Simulation summary

Crystal, Space group, Functional, Vibrational entropy at 50 K [J/(mol K)], Vibrational entropy at 100 K [J/(mol K)], Vibrational entropy at 200 K [J/(mol K)], Vibrational entropy at 298 K [J/(mol K)], Vibrational entropy at 600 K [J/(mol K)], Vibrational entropy at 1000 K [J/(mol K)]
CaMnP₄O₁₂, "C2/c, monoclinic", r²SCAN+U, 25, 81, 200, 302, 538, 743